r2SCAN+rVV10 gives amorphous Ge35S50Te15 (remark: a learned potential made the glass; this method failed its lab check; its conductivities tend to be low) a κAF(600 K) of 0.193 W m-1 K-1.
r2SCAN meta-GGA gives La₂PtSi₃ (space group Fmmm, #69) an interband ε2 averaged over 800–2500 nm of 18.
r2SCAN meta-GGA predicts that MgIrSn₂ (space group Cmcm, #63) (-1.5% [001] uniaxial strain) has a distance from Ir to its farthest first-shell neighbor of 2.961 Å and a strain averaged over the two transverse directions of 0.503 %.
r2SCAN meta-GGA predicts that CaMgPdGe₂ (space group I-4m2, #119) has a 4d orbital population per Pd atom (occupied states) of 9.4, an occupied Pd 4d band center relative to the Fermi level of -3.10 eV, a 4s orbital population per Ge atom (occupied states) of 1.5, an occupied Ge 4s band center relative to the Fermi level of -8.71 eV, a 4p orbital population per Ge atom (occupied states) of 3.6 and an occupied Ge 4p band center relative to the Fermi level of -2.60 eV.
r2SCAN meta-GGA predicts that electrons trapped by the film itself in amorphous Sr₀.₂Ti₀.₂O₀.₆ (mean across sites) (remark: the same calculation in HSE06 failed its lab check; a learned potential made the glass) has a transition level ε(-/0) measured from the VBM of 3.41 eV, a transition level ε(2-/-) measured from the VBM of 3.94 eV and a transition level ε(2-/0) measured from the VBM of 3.67 eV.
r2SCAN meta-GGA predicts that AgScP₂O₇ (space group C2, #5) (calculated at 600 K) has a cubic-to-harmonic force ratio in percent at classical thermal displacements of 19, a four-phonon share of heat-carrying phonon scattering in per cent of 30 and a percentage contribution of tunneling to thermal conductivity of 37.
GFN1-xTB (tight binding) gives InGaAl₂P₄ (space group P-42m, #111) (+2.4% [001] uniaxial strain) a lowest q = 0 optical phonon frequency ν_opt (minus sign if imaginary) of 71.75 1/cm.
r2SCAN meta-GGA predicts that Ti₂Mn₄Al₃ (space group P-3m1, #164) has a bulk elastic modulus of 91 GPa.